Simulation summary

Cs2RbAs2Cl9 [P-3m1] / r2SCAN+rVV10 / average vibrational frequency of the cesium atoms 57 cm^-1 / average vibrational frequency of the rubidium atoms 48 cm^-1 / average vibrational frequency of the arsenic atoms 159 cm^-1 / average vibrational frequency of the chlorine atoms 141 cm^-1